C₃H₆Cl₄CuN₂O (P2₁/c); r2SCAN+rVV10; nearest neighbours (O–H) 0.97 Å; nearest neighbours (N–H) 1.02 Å; nearest neighbours (C–H) 1.07 Å; nearest neighbours (C–N) 1.33 Å; nearest neighbours (C–Cl) 1.68 Å; nearest neighbours (Cu–O) 2.03 Å
Y2CI2 (P-3m1), sheet, 3 layers; HSE06+D3; mean distance to the nearest neighbour 2.779 Å; height between the outermost atoms 28.24 Å; mean spacing of the layers 10.66 Å
Hf₂Mn₄InGa₂C₃ (Cmcm), double counting: fixed, bands: r2scan, kelvin: 600; r2SCAN+DMFT at 600 K with a fixed double counting, paramagnetic; paramagnet's gap by DMFT 0.0 eV; paramagnet's largest lasting local moment along one axis by DMFT 0.80 μB; largest instantaneous local moment along one axis by DMFT 2.14 μB
Na₃SrEu₂BiSb₂ (Amm2); r2SCAN+rVV10; electron density of states mass 0.49 m_e; effective density of conduction states at 300 K 8.5e+18 per cm³; distance to the next conduction band of its spin 0.42 eV; hole mass 2.4 m_e; hole density of states mass 3.0 m_e; effective density of valence states at 300 K 1.3e+20 per cm³